DFT results

Task: estimate the BEEF-vdW result for Cs2MgSi (cesium magnesium silicide) in No. 63.
Answer: shear modulus (Hill average) 4.41 GPa, Young's modulus (Hill average) 11.62 GPa, Poisson's ratio (Hill average) 0.318, longitudinal speed of sound in a polycrystal 2.349 km/s, transverse speed of sound in a polycrystal 1.214 km/s and elastic Debye temperature 114.5 K

Task: estimate the DD-RSH-CAM with spin-orbit coupling result for Sr3Al2O6 (strontium aluminum oxide) in No. 139.
Answer: calculated band gap 5.33 eV
Experimentally, Sr3Al2O6 (Pa-3) has a band gap of 6.3 eV.

Q: What does r2SCAN meta-GGA give for CsRbPdF4 (cesium rubidium palladium fluoride) in No. 47?
A: The field gradient Vzz (Cs) is 5.21 ×10²¹ V/m², the field gradient's asymmetry (Cs) is 0.68, the quadrupole coupling size (Cs) is 0.432 MHz, the highest NQR line (Cs) is 0.088 MHz, the field gradient Vzz (Rb) is 2.62 ×10²¹ V/m² and the field gradient's asymmetry (Rb) is 0.89.

Q: What does HSE06+D3(BJ) give for ScOCl in Pmmn?
A: The calculated smallest direct gap is 5.997 eV and the hole mass (harmonic mean over directions) is 0.887 m_e.